Simulation summary

La$_{12}$Ni$_6$Ag (Im$\bar{3}$)
functional: DFT-r2SCAN
zz component of the La electric-field-gradient tensor in its principal axis system: -6.83 ×10²¹ V/m²
η of the EFG at La: 0.40
unsigned quadrupole coupling constant (QCC) of La: 34.0 MHz
highest nuclear quadrupole resonance frequency of lanthanum: 7.17 MHz
zz component of the Ni electric-field-gradient tensor in its principal axis system: 6.63 ×10²¹ V/m²
η of the EFG at Ni: 0.48

CaCu$_3$V$_4$O$_{12}$ (R$\bar{3}$)
functional: r2SCAN+U
zz component of the Ca electric-field-gradient tensor in its principal axis system: -0.38 ×10²¹ V/m²
η of the EFG at Ca: 0.42
unsigned quadrupole coupling constant (QCC) of Ca: 0.374 MHz
highest nuclear quadrupole resonance frequency of calcium: 0.079 MHz
zz component of the Cu electric-field-gradient tensor in its principal axis system: -7.39 ×10²¹ V/m²
η of the EFG at Cu: 0.10

Ag3OsI2F6 (C2/m)
functional: DFT-r2SCAN
zz component of the I electric-field-gradient tensor in its principal axis system: 21.5 ×10²¹ V/m²
η of the EFG at I: 0.57
unsigned quadrupole coupling constant (QCC) of I: 357 MHz
highest nuclear quadrupole resonance frequency of iodine: 101 MHz

Sc$_3$ZrFe (Pnma)
functional: DFT-r2SCAN
zz component of the Zr electric-field-gradient tensor in its principal axis system: -7.25 ×10²¹ V/m²
η of the EFG at Zr: 0.77
unsigned quadrupole coupling constant (QCC) of Zr: 30.8 MHz
highest nuclear quadrupole resonance frequency of zirconium: 8.47 MHz
zz component of the Fe electric-field-gradient tensor in its principal axis system: -4.26 ×10²¹ V/m²
η of the EFG at Fe: 0.32

Ca$_6$As$_2$ON (P4/mmm)
functional: DFT-r2SCAN
zz component of the As electric-field-gradient tensor in its principal axis system: -0.30 ×10²¹ V/m²
η of the EFG at As: 0.00
unsigned quadrupole coupling constant (QCC) of As: 2.24 MHz
highest nuclear quadrupole resonance frequency of arsenic: 1.12 MHz
zz component of the O electric-field-gradient tensor in its principal axis system: -0.01 ×10²¹ V/m²
zz component of the N electric-field-gradient tensor in its principal axis system: -0.18 ×10²¹ V/m²

LaCoRuGe$_2$ (I$\bar{4}$m2)
functional: DFT-r2SCAN
zz component of the La electric-field-gradient tensor in its principal axis system: -10.7 ×10²¹ V/m²
η of the EFG at La: 0.00
unsigned quadrupole coupling constant (QCC) of La: 53.3 MHz
highest nuclear quadrupole resonance frequency of lanthanum: 11.4 MHz
zz component of the Co electric-field-gradient tensor in its principal axis system: -2.17 ×10²¹ V/m²
η of the EFG at Co: 0.00

YCu$_3$(OH)$_6$Cl$_3$ (P$\bar{3}$m1)
functional: r2SCAN+U
zz component of the Y electric-field-gradient tensor in its principal axis system: 8.61 ×10²¹ V/m²
η of the EFG at Y: 0.00
zz component of the Cu electric-field-gradient tensor in its principal axis system: -15.1 ×10²¹ V/m²
η of the EFG at Cu: 0.02
unsigned quadrupole coupling constant (QCC) of Cu: 80.1 MHz
highest nuclear quadrupole resonance frequency of copper: 40.1 MHz

TiRhPt$_4$ (C2/m)
functional: DFT-r2SCAN
zz component of the Ti electric-field-gradient tensor in its principal axis system: 1.40 ×10²¹ V/m²
η of the EFG at Ti: 0.68
unsigned quadrupole coupling constant (QCC) of Ti: 8.38 MHz
highest nuclear quadrupole resonance frequency of titanium: 1.71 MHz
zz component of the Rh electric-field-gradient tensor in its principal axis system: 2.51 ×10²¹ V/m²
η of the EFG at Rh: 0.79

YSc$_2$Ga (Cmcm)
functional: DFT-r2SCAN
zz component of the Y electric-field-gradient tensor in its principal axis system: 2.54 ×10²¹ V/m²
η of the EFG at Y: 0.18
zz component of the Sc electric-field-gradient tensor in its principal axis system: -0.88 ×10²¹ V/m²
η of the EFG at Sc: 0.39
unsigned quadrupole coupling constant (QCC) of Sc: 4.66 MHz
highest nuclear quadrupole resonance frequency of scandium: 0.983 MHz

SrPbSnBr$_6$ (P4$_2$nm)
functional: r2SCAN+rVV10
zz component of the Sn electric-field-gradient tensor in its principal axis system: -1.83 ×10²¹ V/m²
η of the EFG at Sn: 0.38

Ba6AlSb2 (P-62m)
functional: r2SCAN+rVV10
zz component of the Al electric-field-gradient tensor in its principal axis system: -2.43 ×10²¹ V/m²
η of the EFG at Al: 0.00
unsigned quadrupole coupling constant (QCC) of Al: 8.61 MHz
highest nuclear quadrupole resonance frequency of aluminum: 2.58 MHz
zz component of the Sb electric-field-gradient tensor in its principal axis system: 3.42 ×10²¹ V/m²
η of the EFG at Sb: 0.00

ZrSnGe (Cmcm)
functional: DFT-r2SCAN
zz component of the Ge electric-field-gradient tensor in its principal axis system: 11.1 ×10²¹ V/m²
η of the EFG at Ge: 0.76
unsigned quadrupole coupling constant (QCC) of Ge: 52.6 MHz
highest nuclear quadrupole resonance frequency of germanium: 8.35 MHz

Sr$_3$Ni$_2$Sn$_3$ (C2/m)
functional: DFT-r2SCAN
zz component of the Ni electric-field-gradient tensor in its principal axis system: -3.65 ×10²¹ V/m²
η of the EFG at Ni: 0.86
unsigned quadrupole coupling constant (QCC) of Ni: 14.3 MHz
highest nuclear quadrupole resonance frequency of nickel: 7.99 MHz

Rb$_2$PbP$_4$O$_{12}$ (I$\bar{4}$)
functional: DFT-r2SCAN
zz component of the Rb electric-field-gradient tensor in its principal axis system: -5.14 ×10²¹ V/m²
η of the EFG at Rb: 0.25
unsigned quadrupole coupling constant (QCC) of Rb: 16.6 MHz
highest nuclear quadrupole resonance frequency of rubidium: 8.38 MHz
zz component of the Pb electric-field-gradient tensor in its principal axis system: -1.94 ×10²¹ V/m²
η of the EFG at Pb: 0.00

Ba$_2$Cu$_2$F$_7$ (P$\bar{1}$)
functional: r2SCAN+U
zz component of the Ba electric-field-gradient tensor in its principal axis system: 11.2 ×10²¹ V/m²
η of the EFG at Ba: 0.93
unsigned quadrupole coupling constant (QCC) of Ba: 63.6 MHz
highest nuclear quadrupole resonance frequency of barium: 36.1 MHz
zz component of the Cu electric-field-gradient tensor in its principal axis system: -2.48 ×10²¹ V/m²
η of the EFG at Cu: 0.52

MgCoP (P4/nmm)
functional: DFT-r2SCAN
zz component of the Mg electric-field-gradient tensor in its principal axis system: -1.35 ×10²¹ V/m²
η of the EFG at Mg: 0.00
unsigned quadrupole coupling constant (QCC) of Mg: 6.51 MHz
highest nuclear quadrupole resonance frequency of magnesium: 1.95 MHz
zz component of the Co electric-field-gradient tensor in its principal axis system: -0.90 ×10²¹ V/m²
η of the EFG at Co: 0.00